Simulation summary

- Sr2Au3Al4Si [P-4m2]: r²SCAN ΔE_hull 48 meV atom⁻¹, cohesive energy E_c 3.89 eV/atom, D(E_F) 0.42 per eV per atom, band value of the electronic specific heat coefficient 10.0 mJ/(mol K²), D_calc 7.16 g cm⁻³, E_form (SOC) -0.626 eV/atom
- Ti5Zn4Al [P4/mmm]: r²SCAN ΔE_hull 1 meV atom⁻¹, cohesive energy E_c 3.59 eV/atom, D(E_F) 0.48 per eV per atom, band value of the electronic specific heat coefficient 11.2 mJ/(mol K²), D_calc 5.65 g cm⁻³
- CaFeNiAs2 [I-4m2]: r²SCAN ΔE_hull 12 meV atom⁻¹, cohesive energy E_c 4.07 eV/atom, D(E_F) 0.39 per eV per atom, band value of the electronic specific heat coefficient 4.55 mJ/(mol K²), D_calc 5.82 g cm⁻³
- AlHf4N3 [P6_3/mmc]: r²SCAN ΔE_hull 21 meV atom⁻¹, cohesive energy E_c 6.97 eV/atom, D(E_F) 0.23 per eV per atom, band value of the electronic specific heat coefficient 4.32 mJ/(mol K²), D_calc 11.94 g cm⁻³, E_form (SOC) -1.539 eV/atom